Calculated properties

r2SCAN predicts that GdTbAg2S4 (space group Cmm2) has a nearest-neighbour bond length d(Ag–S) of 2.60 angstrom, a nearest-neighbour bond length d(Tb–S) of 2.76 angstrom and a nearest-neighbour bond length d(Gd–S) of 2.78 angstrom.